## Sb2Fe2Ga2O9 (space group #55)
PBE+U results
unit-cell volume: 411.0 Å³
number of formula units Z: 2

## Ti2CoIn (space group #12)
r2SCAN results
conventional cell volume: 267.1 Å³
number of formula units Z: 4

## Hf5C2N3 (space group #12)
LDA results
unit cell volume (Z = 2): 229.4 Å³

## ordered TiTa0.5Nb0.5Cu4 (space group #12)
PBEsol results
remark: doubtful: it relaxed to a cell whose proportions differ from the given one's by over 8%
cell volume V (24 atoms): 311.8 Å³

## ZrTiSnS6 (space group #156)
LDA results
unit-cell volume (Z = 1): 179.6 Å³

## Zr4CuZnGa2 (space group #166)
PBEsol results
conventional cell volume (hexagonal axes, 24 atoms): 426.3 Å³

## Pb3ZnS2Te2 (space group P4/mmm)
MACE-MPA-0 (machine-learned potential) results
unit cell volume: 237.1 Å³
number of atoms in the cell: 8
volume per atom: 29.63 Å³

## RhCu2 (space group #189)
PBEsol results
conventional cell volume: 112.4 Å³
number of atoms in the cell: 9

## Sr3Ga10GeO20 (space group #12)
r2SCAN results
unit cell volume: 870.4 Å³
number of atoms in the cell: 68
volume per atom: 12.80 Å³

## PtAl3 (space group #221)
PET-OMat-S (machine-learned potential) results
unit cell volume (Z = 1): 60.31 Å³
volume per atom: 15.08 Å³

## Pb2SI2 (space group P-4m2)
r2SCAN+rVV10 results
conventional cell volume: 173.4 Å³
number of formula units Z: 1

## In2Ga7AlAs10 (space group P1)
r2SCAN+rVV10 results
conventional cell volume: 470.6 Å³
number of formula units Z: 1

## ordered In0.125Ga0.75Al0.125 (space group #123)
r2SCAN results
volume of the conventional unit cell: 149.8 Å³
number of atoms in the cell: 8

## Zn15PdTe15 (space group Pmn21)
r2SCAN results
cell volume V (62 atoms): 1738 Å³
volume per atom: 28.04 Å³

## Ga4Al3InN8 (space group #166)
PET-OMat-S+D3(BJ) (machine-learned potential) results
unit-cell volume (hexagonal axes): 455.7 Å³
number of formula units Z: 3
volume per atom: 9.495 Å³

## NaCrVF6 (space group P42nm)
PBE results
unit cell volume: 227.7 Å³
number of atoms in the cell: 18